According to DFT (PBEsol), Ca3S2Te (P-3m1) ((0001)-plane biaxial strain: -0.75%) has a lowest optical phonon at the zone centre (negative if imaginary) of 96.67 cm⁻¹, a mean lattice thermal conductivity at 300 K of 6.188 W/(m K), a lattice thermal conductivity across the c axis at 300 K of 6.546 W/(m K), a lattice thermal conductivity along the c axis at 300 K of 5.473 W/(m K) and a mean lattice thermal conductivity at 300 K with a single isotope of each element of 6.375 W/(m K). At the r2SCAN meta-GGA level, an intermetallic Ca4Pt3Au(100) slab (P4/mmm) (top layer Ca2PtAu, then Ca2Pt2) shows a work function of 2.95 eV. According to r2SCAN meta-GGA, Fe4Co2GeSi (P-4m2) has a permittivity at 633 nm (ε1) of -3.5 and a permittivity at 633 nm (ε2) of 34. At the r2SCAN meta-GGA level, intermetallic Co3NiPd2 (Pm) shows a formation energy of 0.05 eV per atom. At the r2SCAN meta-GGA level, the calcium platinum arsenide Ca2Pt6As (C2/m) shows a states at the Fermi level per eV per atom of its element (Ca 3d) of 0.15, a states at the Fermi level per eV per atom of its element (Pt 5d) of 0.41, a states at the Fermi level per eV per atom of its element (As 4s) of 0.12 and a states at the Fermi level per eV per atom of its element (As 4p) of 0.35. At the r2SCAN+rVV10 level, a (100) slab of strontium indium phosphide Sr3In2P4 (Pnnm) shows a surface semilocal electron affinity of 2.47 eV and a surface semilocal ionisation energy of 3.45 eV. At the DD-RSH-CAM level, magnesium on the indium site (MgIn) in Rh2O3(II)-type indium oxide shows a transition level above valence band (+2/+1) of 0.37 eV, a transition level below conduction band (+2/+1) of 2.99 eV, a transition level above valence band (+1/-1) of 1.94 eV and a transition level below conduction band (+1/-1) of 1.42 eV. According to r2SCAN meta-GGA, Pd7AsP2 (I4/mmm) has a field gradient Vzz (As) of 6.15 ×10²¹ V/m², a field gradient's asymmetry (As) of 0.00, a quadrupole coupling size (As) of 46.2 MHz, a highest NQR line (As) of 23.1 MHz, a field gradient Vzz (P) of 0.08 ×10²¹ V/m² and a field gradient's asymmetry (P) of 0.00. At the r2SCAN with spin–orbit coupling level, Tl2PtAs2S6 (P-3) shows a valence spin splitting of 0.00 meV, a valence spin splitting coefficient α of 0.00 eV Å, a conduction spin splitting of 0.00 meV and a conduction spin splitting coefficient α of 0.00 eV Å. At the r2SCAN meta-GGA level, intermetallic PdAu2Zn4 (Cmmm) shows a volume of 16.2 Å³ per atom. At the r2SCAN meta-GGA level, intermetallic La3Ni2Rh6Pt (R-3m) shows an electrons per atom (filled shells, La 5d) of 2.2, a band centre from the Fermi level (filled shells, La 5d) of -2.69 eV, an electrons per atom (filled shells, La 4f) of 0.2, a band centre from the Fermi level (filled shells, La 4f) of -1.86 eV, an electrons per atom (filled shells, Ni 3d) of 8.8 and a band centre from the Fermi level (filled shells, Ni 3d) of -1.68 eV. At the r2SCAN+U+rVV10 level, Ni(UO2)2(PO4)2·12H2O (P-1) shows a computed least direct gap of 2.38 eV and a computed band gap with spin-orbit coupling of 2.24 eV. According to r2SCAN meta-GGA, intermetallic Sr3Pd7Au2 (R-3m) has a bulk modulus of 101 GPa. According to r2SCAN+U, Tl2NiPtO6 (C2/m) has a states at the Fermi level of 0.016 per eV per atom. According to r2SCAN meta-GGA, Li5NbO5 (C2/m) has an electron density of states mass of 2.0 m_e, an effective density of conduction states at 300 K of 7.1e+19 per cm³, a distance to the next conduction band of 0.05 eV, a hole mass of 1.9 m_e, a hole density of states mass of 6.6 m_e and an effective density of valence states at 300 K of 4.3e+20 per cm³. According to r2SCAN meta-GGA, CaZnCl4 (I41/a) has a hole mass (in the ab plane) of 2.9 m_e and a hole mass (along c) of 19 m_e. At the r2SCAN+rVV10 and r2SCAN level, ordered InAs0.5P0.5 (P-4m2) shows a largest shear thickness coupling k2 of 0.0 %, a largest clamped film e31f of 0.03 C/m² and a largest harvesting figure of 0 GPa. According to r2SCAN+U, the calcium vanadium fluoride CaVF6 (P-1) has a field gradient Vzz (Ca) of -0.93 ×10²¹ V/m², a field gradient's asymmetry (Ca) of 0.23, a quadrupole coupling size (Ca) of 0.920 MHz, a highest NQR line (Ca) of 0.196 MHz, a field gradient Vzz (V) of 11.4 ×10²¹ V/m² and a field gradient's asymmetry (V) of 0.09. At the DFT-LDA level, an intermetallic Co2Pd2Ni3(110) slab (Imm2) (d_slab = 10.4 Å) shows a net magnetic moment of 0.91 μB per atom. At the HSE06 hybrid DFT level, nickel fluoride (Pbcn) shows a computed least direct gap of 6.16 eV, a density of 4.84 g/cm³ and an energy above competing phases of 14 meV/atom. As measured, NiF2 (P42/mnm) has a band gap of 9.0 eV and a density of 4.7 g/cm³ (298 K). According to r2SCAN with HSE06 band edges, an oxygen self-interstitial (O(i)) in pseudobrookite-type magnesium dititanate (remark: further charges may be stable) has a zero phonon line (electron capture at charge +1) of 3.36 eV, a relaxation energy (electron capture at charge +1) of 1.61 eV, a mean phonon energy (electron capture at charge +1) of 73 meV, a lower bound on the Huang Rhys factor (electron capture at charge +1) of 22.1 and an emission peak if radiative (electron capture at charge +1) of 1.75 eV. At the HSE06 hybrid DFT level, intermetallic Ti3Sn (Pm-3m) shows a computed band gap of 0.00 eV. According to r2SCAN meta-GGA, a (001) slab of dysprosium zirconium sulfide Dy2ZrS5 (Pnma) (top layer S, then 3 S, from the bulk band edges) (remark: 4f levels left out) has a surface electron affinity of 4.74 eV. At the r2SCAN meta-GGA level, intermetallic MnFePt2 (Cmmm) shows a largest spin moment within a sphere of 3.98 μB.